First-principles data

Crystal	Space group	Theory	Remark	Result
C3In3Ti2V4	C2/c, No. 15	r²SCAN	-	cell volume V (Z = 4) 664.3 Å³
Pd2ScZn3	P4mm, No. 99	MACE-MPA-0 (machine-learned potential)	-	cell volume V 94.84 Å³; number of atoms in the cell 6
monoclinic Lu2O3	C2/m, No. 12	SevenNet-l3i5 (machine-learned potential)	-	cell volume V 386.6 Å³; number of atoms in the cell 30
TmYBi2	P-3m1	r²SCAN	-	cell volume V (4 atoms) 126.8 Å³
MoPd2	Immm	r²SCAN	-	cell volume V (6 atoms) 88.80 Å³
WMn2Si	Cmmm	GGA-PBEsol	-	cell volume V 94.70 Å³; number of atoms in the cell 8
Ge3Mn2Ni3	P63/mcm, No. 193	r²SCAN	-	cell volume V 223.0 Å³; number of formula units Z 2
NiCoSnO5	P-1	r2SCAN+U+rVV10	-	cell volume V 201.0 Å³; number of formula units Z 2; volume per atom 12.56 Å³
Al2As5B4Sb	Cm, No. 8	PET-OMAD-S (machine-learned potential)	-	cell volume V (24 atoms) 410.3 Å³
AgCuGa2O4	P-6m2, No. 187	MACE-MPA-0 (machine-learned potential)	-	cell volume V 96.09 Å³; number of atoms in the cell 8
GeNiPt5Si2	I-4m2, No. 119	PET-OMat-S (machine-learned potential)	-	cell volume V 283.5 Å³; number of formula units Z 2
Mn	Fm-3m, No. 225	GGA-PBE	doubtful	cell volume V (4 atoms) 42.92 Å³; volume per atom 10.73 Å³